1. MnP-type NiGe: DFT (r2SCAN) net magnetic moment 0.00 μB per formula unit
2. MoCl₄ (P2/m): r2SCAN+rVV10 net magnetic moment 2.0 μB per formula unit
3. chalcopyrite CuAlS₂ (I4̄2d): DFT (r2SCAN) net magnetic moment 0.00 μB per formula unit
4. KMnSb (Cmcm): r2SCAN+rVV10 net magnetic moment 0.00 μB per formula unit
5. TaNbVMo (Imm2): DFT (r2SCAN) net magnetic moment 0.55 μB per formula unit
6. Cs₂LiMn₃F₁₂ (R3̄m): PBE+U (remark: another spin order may be lower) net magnetic moment 4.00 μB per formula unit
7. Ca₃ZnCoO₆ (C2/c): r2SCAN+U net magnetic moment 0.00 μB per formula unit
8. Y₂TiSnO₆ (R3̄): r2SCAN+rVV10 net magnetic moment 0.00 μB per formula unit
9. PbFeC₂O₆ (R3̄m): DFT (PBEsol) (remark: another spin order may be lower) net magnetic moment 4.00 μB per formula unit
10. Rb₂CuHgCl₆ (C2/c): r2SCAN+rVV10 net magnetic moment 0.00 μB per formula unit
11. Mg₂Si₂As₃P (C2): r2SCAN+rVV10 net magnetic moment 0.00 μB per formula unit
12. Cr4Al3B4 (Immm): DFT (r2SCAN) net magnetic moment 0.00 μB per formula unit
13. SrFeSnBi (I4/mmm): DFT (PBE) net magnetic moment 0.00 μB per formula unit
14. Mg₃Sb₂ (P2/m): DFT (r2SCAN) net magnetic moment 0.00 μB per formula unit
15. Pb2MgF6 (Aea2): DFT (PBE) net magnetic moment 0.00 μB per formula unit
16. LiMnH3 (R3c): DFT (r2SCAN) net magnetic moment 0.00 μB per formula unit
17. Ac₃GaBr₃ (Pm3̄m): r2SCAN+rVV10 net magnetic moment 0.00 μB per formula unit
18. TiV₂Te₆ (C2/m): r2SCAN+rVV10 net magnetic moment 3.16 μB per formula unit
19. BaMg₂Sb₂ (P3̄m1): HSEsol net magnetic moment 0.00 μB per formula unit
20. Sn₄Si (P6̄m2): DFT (r2SCAN) net magnetic moment 0.00 μB per formula unit
21. Co6SiSb (P4/mmm): DFT (r2SCAN) (remark: another spin order may be lower) net magnetic moment 5.82 μB per formula unit
22. LuCo₃Be₂ (P6/mmm): DFT (r2SCAN) net magnetic moment 3.58 μB per formula unit
23. InGa2Sb3 (Cc): r2SCAN+rVV10 net magnetic moment 0.00 μB per formula unit
24. Fe(H₂PO₄)₂·2H₂O (P2₁/c): r2SCAN+U+rVV10 net magnetic moment 0.00 μB per formula unit
25. ThZr(CN₂)N₂ (P3m1): DFT (r2SCAN) net magnetic moment 0.00 μB per formula unit
26. Dy₂MgTiO₆ (P2₁/c): DFT (PBEsol) (remark: 4f moments left out) net magnetic moment 0.00 μB per formula unit
27. Co₂VGa (Fm3̄m): revPBE+D3 net magnetic moment 2.0 μB per formula unit
28. UPt₂Ge₂ (P4/nmm): DFT (PBEsol) net magnetic moment 0.00 μB per formula unit
29. TaRu (P4/mmm): DFT (r2SCAN) net magnetic moment 0.00 μB per formula unit
30. Nb₃S₄ (P6₃/m): DFT (r2SCAN) net magnetic moment 0.00 μB per formula unit
31. Mn₂HfGeN₄ (Cm): DFT (r2SCAN) (remark: not the ground state) net magnetic moment 10.0 μB per formula unit
32. CaTiF₆ (Fm3̄m): DFT (r2SCAN) net magnetic moment 0.00 μB per formula unit